{"compound": "Fe2Sr2LiN3", "space_group": "C2/c", "method": "r2SCAN", "largest on-site spin moment (sphere-integrated) [μB]": 2.44, "energy change from the most favourable altermagnetic order to the most favourable competing order [meV per magnetic atom]": -314}
{"compound": "BeZnGeSiN4", "space_group": "I-4", "method": "r2SCAN", "average volume per atom [Å³ per atom]": 9.7}
{"compound": "SrSi7N10", "space_group": "Pc", "system": "at 300 K", "method": "r2SCAN", "lattice thermal conductivity κL in the a direction [W m⁻¹ K⁻¹]": 3.4, "LTC along the b-axis [W m⁻¹ K⁻¹]": 3.5, "κL,c [W m⁻¹ K⁻¹]": 4.5}
{"compound": "pseudobrookite-type cobalt dititanate", "method": "r²SCAN+U", "unsigned quadrupole coupling constant (QCC) of Ti [MHz]": 10.8, "highest Ti NQR frequency [MHz]": 2.23}
{"compound": "SnPtTe2Cl2", "space_group": "R-3m", "method": "HSE06", "calculated minimum vertical gap between the valence and conduction bands [eV]": 1.33}
{"compound": "WOF3", "space_group": "P2_12_12_1", "system": "(101) facet, outermost layer F, subsurface half a layer of F, F, F and W", "method": "r²SCAN+U", "energy of filled surface states above the top of the valence band [eV]": 0.93, "directionally averaged tensile surface stress [N/m]": -0.2}
{"compound": "NaK2SbSeS3", "space_group": "Cmc2_1", "method": "r²SCAN+rVV10", "static εr": 7.6}
{"compound": "amorphous In51Ge29W20 oxide", "method": "r²SCAN+rVV10", "remark": "a learned potential made the glass; this method failed its lab check; its conductivities tend to be low", "Allen-Feldman thermal conductivity at 600 K [W m⁻¹ K⁻¹]": 0.722}
{"compound": "NbScSi", "space_group": "I4/mmm", "method": "r2SCAN", "unscreened plasma frequency [eV]": 3.38, "root mean square (RMS) electron velocity on the Fermi surface [×10⁵ m/s]": 3.16, "ρ0λ product [×10⁻¹⁶ Ω m²]": 15.2, "smallest principal plasma frequency [eV]": 2.36, "maximum Drude plasma frequency [eV]": 3.79, "electrical resistivity times electron mean free path (ρ·λ) for transport along the best axis [×10⁻¹⁶ Ω m²]": 12.2}
{"compound": "Ge8Se7S", "space_group": "P-1", "method": "HSE06 with spin–orbit coupling", "undoped Seebeck coefficient at 900 K [μV K⁻¹]": -419}
{"compound": "Sc8AsP3Te4", "space_group": "R-3m", "method": "r2SCAN", "Bader volume averaged over Sc sites [Å3]": 11.5, "Bader volume averaged over As sites [Å3]": 30.5, "Bader volume averaged over P sites [Å3]": 29.1, "Bader volume averaged over Te sites [Å3]": 36.2}
{"compound": "Rh3IrZr4As4", "space_group": "P-43m", "method": "vdW-DF-cx", "calculated band gap [eV]": 1.17}
{"compound": "Al2Au2MgSc", "space_group": "P-3m1", "method": "r2SCAN", "perceptual lightness L*": 76, "color coordinate a*": 4, "CIE b*": 2, "metric chroma C*ab": 4}
{"compound": "Zn2CdHgS3Se", "space_group": "Amm2", "method": "LDA", "lowest optical phonon frequency at Γ (imaginary shown as negative) [cm⁻¹]": 28.33}
{"compound": "Y6TeO12", "space_group": "R-3", "method": "r2SCAN", "mean on-site interatomic force constant (IFC) for Y [N/m]": 244, "mean on-site interatomic force constant (IFC) for Te [N/m]": 695, "mean on-site interatomic force constant (IFC) for O [N/m]": 193}
{"compound": "LiBa2ReN4", "space_group": "P21/m", "method": "r2SCAN", "average volume per atom [Å³ per atom]": 17.3}
{"compound": "ordered Cd0.5Zn0.5S", "space_group": "Pmc2_1", "system": "at 300 K", "method": "r2SCAN", "median free path ℓ of the phonons that carry heat [nm]": 160, "median group velocity of heat-carrying phonons [km s⁻¹]": 2.1, "median τ of heat-carrying phonons [ps]": 69}
{"compound": "C25H35NO4", "space_group": "P1", "method": "r²SCAN+rVV10", "electron band mass [m_0]": 13.00}
{"compound": "Bi2Ca2O2S3", "space_group": "C2/m", "system": "valence-band holes", "method": "HSE06 with spin–orbit coupling", "S (600 K, doping 1e+18 cm⁻³) [μV K⁻¹]": 579, "S (600 K, doping 1e+19 cm⁻³) [μV K⁻¹]": 382, "S (600 K, doping 1e+20 cm⁻³) [μV K⁻¹]": 195, "S (600 K, doping 1e+21 cm⁻³) [μV K⁻¹]": 78}
{"compound": "AlAu3", "space_group": "Pmmn", "method": "r2SCAN", "calculated band gap [eV]": 0.00}
{"compound": "K2GaAlSe4", "space_group": "I-4", "method": "HSE06", "calculated band gap [eV]": 3.22}
{"compound": "In5ReCe", "space_group": "P4/mmm", "method": "r2SCAN", "calculated band gap [eV]": 0.00}
{"compound": "Hf4PN3", "space_group": "P6_3/mmc", "method": "r2SCAN", "mean ε2 over 800–2500 nm (interband only, no Drude term)": 59}
{"compound": "Fe2RuSi", "space_group": "Pmmm", "method": "r2SCAN", "unscreened plasma frequency [eV]": 3.68, "root mean square (RMS) electron velocity on the Fermi surface [×10⁵ m/s]": 3.91, "ρ0λ product [×10⁻¹⁶ Ω m²]": 15.6, "smallest principal plasma frequency [eV]": 1.24, "maximum Drude plasma frequency [eV]": 4.56, "electrical resistivity times electron mean free path (ρ·λ) for transport along the best axis [×10⁻¹⁶ Ω m²]": 10.7}
{"compound": "ordered Ba0.5Sr1.5Zn", "space_group": "P4mm", "system": "-1% uniaxial strain along [001]", "method": "SevenNet-0 (machine-learned potential)", "remark": "without LO-TO splitting", "ω_max(Γ) [cm⁻¹]": 99}
{"compound": "VCa2H6", "space_group": "Fm-3m", "method": "r2SCAN", "largest on-site spin moment (sphere-integrated) [μB]": 1.56}
{"compound": "Sr2MgAs2", "space_group": "Cmc21", "system": "at 600 K", "method": "r²SCAN+rVV10", "lattice thermal conductivity along the a axis within a single 100 nm grain [W m⁻¹ K⁻¹]": 1.4, "intragrain lattice thermal conductivity along b for a grain size of 100 nm [W m⁻¹ K⁻¹]": 0.79, "c-axis κph within one 100 nm crystallite [W m⁻¹ K⁻¹]": 1.1}
{"compound": "BiYSr2O6", "space_group": "P2_1/c", "method": "r2SCAN", "vibrational frequency with the highest IR intensity [cm⁻¹]": 266, "infrared intensity IIR of the strongest IR-active phonon [km/mol]": 1013, "infrared intensity sum [km/mol]": 7855, "maximum polar-mode LO frequency ωLO [cm⁻¹]": 646}
{"compound": "ordered Sr0.5Ca1.5Li", "space_group": "P4mm", "system": "on the lattice of SrCa3Zn2", "method": "PBEsol", "phonon-limited basal-plane resistivity at room temperature [μΩ-cm]": 19.10, "phonon-induced electrical resistivity in the c direction at room temperature [μΩ-cm]": 20.61, "electron-phonon coupling constant λ": 0.350, "average distance an electron travels between collisions at room temperature [nm]": 10.64}
{"compound": "Pr3Si2S8I", "space_group": "C2/c", "method": "r2SCAN", "remark": "4f levels left out", "energy above the convex hull [meV per atom]": 0.0, "density [g/cc]": 4.17, "E_form (SOC) [eV per atom]": -1.689, "observed": "density 4.326 g/cm³ (monoclinic, single crystal, calculated from X-ray cell)"}
{"compound": "YbCu3Fe4O12", "space_group": "Im-3", "method": "r²SCAN+U", "density of states at the Fermi energy [per eV per atom]": 0.25}
{"compound": "GaSrSiH", "space_group": "P3m1", "method": "HSE06", "remark": "doubtful: two programs disagree under PBEsol", "directional harmonic mean hole mass ⟨1/mh*⟩⁻¹ [m_0]": 1.166}